Within Boltzmann equation in PET-MAD, on a structure that the potential relaxed and DFT didn't, Ca4ZnO5 in I4 (temperature: 300) is found to have an average phonon broadening relative to mode frequency at 300 K from the BTE with a machine-learning force field of 18.75 %.